DFT results

Compound  Space group  Theory  Remark  Magnetization M [μB per atom]
cubic Rb₂LiYF₆  Fm-3m  DFT-r2SCAN  -  0.0
CsNaMoO4  Pc  r2SCANh  -  0.0
cubic Er₂Pt  Fm-3m  DFT-r2SCAN  4f moments left out  0.0
cubic PmAu₂Bi  Fm-3m  DFT-r2SCAN  4f moments left out  0.0
rhombohedral Cs₂LaYS₄  R-3m  DFT-r2SCAN  -  0.0
rhombohedral Ga₃As₂SCl  R3m  vdW-DF3-opt2  -  0.0
hexagonal KVBr₃  P6₃/m  DFT-r2SCAN  -  0.0
Li3CuS2  Ibam  DFT-r2SCAN  -  0.0
hexagonal Li₂MgSi  P6₃mc  DFT-r2SCAN  -  0.0
LiSr2RhH6  Fm-3m  DFT-r2SCAN  -  0.0
trigonal TiNiP₈  P-31c  DFT-PBEsol  -  0.0
tetragonal ZrIr₄Be  P4/mmm  DFT-r2SCAN  -  0.0